{"formula": "Bi₂CaSe₄", "sg": "Cmcm", "xc": "r2SCAN shifted to the HSE06 gap with spin–orbit coupling", "refractive index along the a axis at 589 nm": 4.37, "refractive index for 589 nm light polarised parallel to the b-axis": 4.49, "index of refraction for c-polarized light (589 nm)": 4.26}
{"formula": "La2WO4(TeO3)2", "sg": "C2/c", "xc": "r2SCAN shifted to the HSE06 gap", "refractive index for 589 nm light polarised parallel to the b-axis": 2.10, "n (λ = 589 nm, E nearly ⊥ bc)": 2.12, "principal index of refraction at λ = 589 nm with vibration direction 5° from c": 2.18}
{"formula": "BaCrF₄", "sg": "C2/m", "xc": "r2SCAN+U", "electron mass 2° off the [10−1] direction [m₀]": 0.58, "effective mass of electrons along the crystallographic b axis [m₀]": 0.74, "electron mass 9° off the [101] direction [m₀]": 0.82}
{"formula": "Cl₅Cs₃Cu", "sg": "I422", "xc": "r2SCAN+U+rVV10", "average Bader volume of Cs [Å3]": 37.7, "average Bader volume of Cu [Å3]": 13.1, "average Bader volume of Cl [Å3]": 34.7}
{"formula": "Cr₅Si₃", "sg": "I4/mcm", "xc": "revPBE+D3", "spin magnetic moment of Cr [μ_B]": 0.00, "spin magnetic moment of Si [μ_B]": 0.00}
{"formula": "beta-gallium oxide", "case": "interstitial Cr, in the growth environment that most promotes this defect", "xc": "r2SCAN with HSE06 band edges", "remark": "further charges may be stable", "formation energy (charge 0, Fermi level at VBM) [eV]": 5.40}
{"formula": "Ba₃O₁₈P₄V₂", "sg": "P-1", "case": "N replacing O, site multiplicity 2, Wyckoff letter i, coordinates 0.05, 0.48, 0.13", "xc": "r2SCAN with HSE06 band edges", "E(3+/2+) - E_VBM [eV]": 0.37, "E_CBM - E(3+/2+) [eV]": 2.85, "E(2+/+) - E_VBM [eV]": 1.47, "E_CBM - E(2+/+) [eV]": 1.75, "E(+/0) - E_VBM [eV]": 1.99, "donor ionization energy (+/0) [eV]": 1.23}
{"formula": "Bi2FeF11", "sg": "Ibam", "xc": "r2SCAN+U", "magnitude of the spin contribution to the iron magnetic moment in the presence of SOC [μ_B]": 3.99}